| compound | symmetry | system | method | remark | result |
|---|---|---|---|---|---|
| InTeBr | P21/c, no. 14 | - | r²SCAN+rVV10 | - | density 5.14 g/cm³; energy above competing phases -6 meV/atom; cohesive energy 2.90 eV/atom |
| BaY2Se4 | Pnma, no. 62 | - | r²SCAN+rVV10 | - | bulk modulus 57 GPa |
| SnClI | Pnma | +1% uniaxial strain along [010] | HSE06@PBE | - | calculated smallest direct gap 3.108 eV |
| KMnAlO4 | P2/m | - | r²SCAN+U shifted to the HSE06 gap | - | onset of direct absorption at 1 per μm 4.30 eV; calculated onset above band gap 0.20 eV; onset of direct absorption at 10 per μm 4.37 eV; direct absorption at 589 nm 0.00 per μm; efficiency of an ideal solar cell 0.5 μm thick by direct absorption 0.0 % |
| C9H11CdClN6O | P-1, no. 2 | - | r²SCAN+rVV10 | - | energy above hull 215 meV/atom; cohesive energy 4.62 eV/atom; density 1.95 g/cm³ |
| SrAl4Ga2 | Pmm2, no. 25 | - | rSCAN | doubtful: it includes the strain energy of another functional's geometry | formation energy -0.19 eV/atom |
| CdSe(100) [F-43m] with a TiN(100) [Fm-3m] overlayer | - | - | r²SCAN+rVV10 | - | shortest distance across 2.36 Å; interface dipole -1.22 eV |
| I-4 Ni3P(110) on Im-3m W(110) | - | - | r²SCAN+rVV10 | - | work of separation 4.26 J/m²; shortest distance across 2.37 Å; contact potential -0.10 eV |